Computed values

Compound & Space group & Functional & Result \\
\hline
H1 S1 Tl1 & No. 63 & r2SCAN & band center ε_3p − E_VBM of occupied S states -3.06 eV \\
ordered ScTa0.5Nb0.5C2 & No. 10 & r2SCAN & magnitude of C_Q(Nb) 24.9 MHz; frequency of the uppermost Nb NQR line 4.15 MHz \\